Calculated properties

At the r2SCAN+rVV10 level, aluminum(001) deposited on rock salt-structured lithium fluoride (001) (remark: this method failed a lab check: a work of adhesion's change between two substrates) shows an interfacial cleavage energy of 0.19 J m-2, a work of adhesion Wad (at most 2γ_metal) of 0.19 J m-2 and a Young–Dupré contact angle of 147 °.